DFT results

Q: What does DFT-r2SCAN give for tetragonal Al₄Si₃O₁₂ (I4̄2d)?
A: The unit-cell volume is 710.6 Å³ and the number of formula units Z is 4.

Q: What does r²SCAN+rVV10 give for Cs3PuSb2Te6 (C2/m)?
A: The unit cell volume (Z = 2) is 951.8 Å³.